First-principles data

crystal & space group & theory & result \\
\hline
monoclinic LaV(PO4)2 & C2, no. 5 & r2SCAN+U & total magnetic moment per formula unit 0.00 μB \\
hexagonal gadolinium fluoride (GdF3) & P6_3/mmc, no. 194 & HSE & magnetic moment per formula unit 7.0 μB \\